Calculated properties

According to r2SCAN+SOC, hole-type charge carriers in ordered GaSb₀.₅P₀.₅ (I-42d, no. 122) (remark: The undoped crystal's own electrons and holes change the coefficient by 10 μV/K or more up to 10¹⁸ per cm³ at 900 K, and the second set's often at heavier doping and lower temperature too. Those values hang on the gap, and on giving electrons and holes the same relaxation time. r2SCAN usually makes a gap too narrow. HSE06 gives these bands a gap of 1.53 eV) has a peak τ-scaled power factor σS²/τ at 300 K under the constraint abs(S) ≥ 100 μV K⁻¹ of 6.0 ×10¹⁰ W/(m K² s) and a peak τ-scaled power factor σS²/τ at 600 K under the constraint abs(S) ≥ 100 μV K⁻¹ of 25 ×10¹⁰ W/(m K² s).
According to HSE06+SOC, electrons in SrGa2O(BO3)2 (R32) has a maximum power factor divided by relaxation time at 300 K of 3.1 ×10¹⁰ W/(m K² s), a maximum power factor divided by relaxation time at 600 K of 8.6 ×10¹⁰ W/(m K² s) and a maximum power factor divided by relaxation time at 900 K of 15 ×10¹⁰ W/(m K² s).
At the HSE06+SOC level, conduction-band electrons in CuScSb₂S₅ (Cmc2₁, no. 36) shows a peak τ-scaled power factor σS²/τ at 300 K under the constraint abs(S) ≥ 100 μV K⁻¹ of 3.0 ×10¹⁰ W/(m K² s) and a peak τ-scaled power factor σS²/τ at 600 K under the constraint abs(S) ≥ 100 μV K⁻¹ of 12 ×10¹⁰ W/(m K² s).
According to HSE06+SOC, conduction-band electrons in CuAlHfS₄ (copper aluminum hafnium sulfide) (Imma, no. 74) has a maximum power factor divided by relaxation time at 300 K of 3.2 ×10¹⁰ W/(m K² s), a maximum power factor divided by relaxation time at 600 K of 10 ×10¹⁰ W/(m K² s) and a maximum power factor divided by relaxation time at 900 K of 20 ×10¹⁰ W/(m K² s).